When TlPaO3 (Fd-3m) is calculated with r²SCAN, the density is 8.43 g/cm^3, the energy above the lowest-energy combination of other phases is 28 meV per atom and the cohesive energy per atom is 6.32 eV/atom. When Ti2NiPtAl10 (I4/mmm) is calculated with r²SCAN, the density is 4.655 g/cm^3, the average nearest-neighbour interatomic distance is 2.532 Å, the a-axis lattice constant is 5.817 Å, the unit-cell edge length c is 13.06 Å, the mean bond length at the Ni site for 8-fold coordination is 2.420 Å and the mean bond length at the Pt site for 8-fold coordination is 2.523 Å. We ran r²SCAN+rVV10 on Li2RhIr (P-6m2) and found that its density is 9.82 g/cm^3, its energy above the lowest-energy combination of other phases is 34 meV per atom, its cohesive energy per atom is 4.33 eV/atom and its density of states at the Fermi level is 0.54 per eV per atom. We ran r²SCAN on Ba11Ir4O24 (I41/a) and found that its density is 7.02 g/cm^3. We ran r²SCAN on SrSn2Bi2 (R-3m) and found that its density is 7.15 g/cm^3, its energy above the lowest-energy combination of other phases is 58 meV per atom, its cohesive energy per atom is 2.92 eV/atom and its density of states at the Fermi level is 0.037 per eV per atom. We ran r²SCAN on Ba5Nb4O15 (P-3m1) and found that its density is 6.23 g/cm^3 and its cohesive energy per atom is 6.46 eV/atom. We ran r²SCAN+rVV10 on non-crystalline 28.2Ta2O5·39.7SiO2·32.1HfO2 (remark: a learned potential made the glass) and found that its density is 6.26 g/cm^3. When RaAlInBr6 (R3) is calculated with r²SCAN+D3(BJ), the density is 4.040 g/cm^3, the average nearest-neighbour interatomic distance is 2.561 Å, the a-axis lattice constant is 7.232 Å, the unit-cell edge length c is 23.06 Å, the mean bond length at the In site for 4-fold coordination is 2.616 Å and the mean bond length at the Al site for 4-fold coordination is 2.411 Å. When GaSi28C3 (I-43m) is calculated with B3LYP, the density is 2.51 g/cm^3 and the energy above the lowest-energy combination of other phases is 218 meV per atom. When non-crystalline 32.8La2O3·31.1Al2O3·36.1GeO2 is calculated with r²SCAN+rVV10 (remark: a learned potential made the glass), the density is 4.829 g/cm^3, the Young's modulus is 88.321 GPa, the avg. CN of cations is 5.424, the avg. bond length is 2.167 Å and the formation energy E_f is -3.106 eV/atom. We ran GGA-PBEsol on Ag2Cu7Sn3 (P3m1) and found that its density is 9.413 g/cm^3, its average nearest-neighbour interatomic distance is 2.624 Å, its a-axis lattice constant is 4.382 Å, its unit-cell edge length c is 10.79 Å and its average nearest-neighbor distance at the 14-coordinate Ag site is 2.881 Å. In the lab, ZnSeO3 (β) shows a density of 4.71 g/cm³. We ran r²SCAN on zinc selenite (Pbca) and found that its density is 4.73 g/cm^3, its energy above the lowest-energy combination of other phases is -49 meV per atom and its cohesive energy per atom is 3.70 eV/atom. When non-crystalline 52.2SiO2·18.5B2O3·20.4CaO·8.9Y2O3 is calculated with r²SCAN+rVV10 (remark: a learned potential made the glass), the density is 2.847 g/cm^3, the Young's modulus is 68.013 GPa, the avg. CN of cations is 4.473, the avg. bond length is 1.890 Å and the formation energy E_f is -3.053 eV/atom. We ran r²SCAN+rVV10 on non-crystalline 69.3SiO2·11.7B2O3·19ZrO2 (remark: a learned potential made the glass) and found that its density is 2.64 g/cm^3. When Hf4AlSi (I422) is calculated with r²SCAN, the density is 11.00 g/cm^3, the energy above the lowest-energy combination of other phases is 10 meV per atom, the cohesive energy per atom is 6.18 eV/atom and the density of states at the Fermi level is 0.62 per eV per atom. We ran r²SCAN+rVV10 on non-crystalline 49.5Al2O3·37.4B2O3·13.1SiO2 (remark: a learned potential made the glass) and found that its density is 2.55 g/cm^3. We ran r²SCAN on Ti4FeCo (P4/mmm) and found that its density is 5.88 g/cm^3. When K4BN2Cl (Pm) is calculated with r²SCAN, the density is 2.03 g/cm^3, the energy above the lowest-energy combination of other phases is 21 meV per atom and the cohesive energy per atom is 3.52 eV/atom. We ran r²SCAN+U on Li4Fe3GaO8 (R-3m) and found that its density is 4.50 g/cm^3 and its energy above the lowest-energy combination of other phases is 35 meV per atom. When a randomly mixed alloy of Y0.75Gd1.25WO6 (P212121) is calculated with r²SCAN, the density is 7.54 g/cm^3 and the volume expansion relative to Vegard's rule is 0.0 %. We ran r²SCAN+rVV10 on Na2AlIO6 (R3) and found that its density is 4.24 g/cm^3 and its cohesive energy per atom is 4.18 eV/atom. We ran r²SCAN on Zr2MoN2 (P4/nmm) and found that its density is 7.92 g/cm^3, its energy above the lowest-energy combination of other phases is 12 meV per atom, its cohesive energy per atom is 6.87 eV/atom and its density of states at the Fermi level is 0.28 per eV per atom. We ran a learned potential on non-crystalline Si0.53Al0.38Ti0.09O1.061N0.499 and found that its density is 2.793 g/cm^3, its number of atoms per unit volume is 80.627 atoms/nm³ and its cation coordination number (average) is 4.180. We ran r²SCAN+rVV10 on Sn2O4Se (P-3m1) and found that its density is 5.56 g/cm^3, its energy above the lowest-energy combination of other phases is 379 meV per atom, its cohesive energy per atom is 4.30 eV/atom and its density of states at the Fermi level is 0.16 per eV per atom.